DFT results

compound	symmetry	method	result
HgGa₂SnCl₈	R-3m	r2SCAN+rVV10	tin 5s band centre (filled states only, valence band top at zero) -5.62 eV; Sn 5p orbital occupancy per atom 1.2; Cl 3p orbital occupancy per atom 5.4; chlorine 3p band centre (filled states only, valence band top at zero) -3.16 eV
BaAuScS₃	P2₁/m	r²SCAN	sulfur 3p band centre (filled states only, valence band top at zero) -3.18 eV
BaAg2SiTeS3	Cm	r2SCAN+rVV10	tellurium 5s band centre (filled states only, valence band top at zero) -11.41 eV; Te 5p orbital occupancy per atom 4.8; tellurium 5p band centre (filled states only, valence band top at zero) -2.86 eV; S 3p orbital occupancy per atom 4.9; sulfur 3p band centre (filled states only, valence band top at zero) -3.67 eV
Cs₃TlBr₄	P2/c	r2SCAN+rVV10	bromine 4p band centre (filled states only, valence band top at zero) -0.96 eV
FrCuPuS₃	Cmcm	r2SCAN+rVV10	sulfur 3p band centre (filled states only, valence band top at zero) -2.80 eV
BaGd₂Se₄	Pnma	r2SCAN+rVV10	selenium 4p band centre (filled states only, valence band top at zero) -1.76 eV
YHIBr	R3m	r2SCAN+rVV10	bromine 4p band centre (filled states only, valence band top at zero) -2.57 eV
CdSbSe₂Cl	C2/m	r2SCAN+rVV10	selenium 4p band centre (filled states only, valence band top at zero) -2.48 eV; Cl 3p orbital occupancy per atom 5.7; chlorine 3p band centre (filled states only, valence band top at zero) -2.55 eV
CaGa₂Te₄	I422	r2SCAN+rVV10	tellurium 5p band centre (filled states only, valence band top at zero) -2.17 eV
AgUSe₃	R-3	r2SCAN+rVV10	selenium 4p band centre (filled states only, valence band top at zero) -2.07 eV
Rb2Au2PaTe4	C2/m	r2SCAN+rVV10	protactinium 5f band centre (filled states only, valence band top at zero) -0.80 eV; Te 5s orbital occupancy per atom 1.8; tellurium 5s band centre (filled states only, valence band top at zero) -11.37 eV; Te 5p orbital occupancy per atom 4.6; tellurium 5p band centre (filled states only, valence band top at zero) -2.69 eV
ZrSeSBr2	P-1	r2SCAN+rVV10	bromine 4p band centre (filled states only, valence band top at zero) -2.73 eV